Computed values

compound & space group & theory & remark & ΔH$_{mix}$ relative to Cu$_2$In$_2$S$_3$Te (C2) and Cu$_2$Sc$_2$S$_3$Te (C2) [meV per atom] \\
\hline
Cu2ScInS3Te & P1 & vdW-DF3-opt2 & doubtful: the cell and its end members may not have kept one structure & 41.57 \\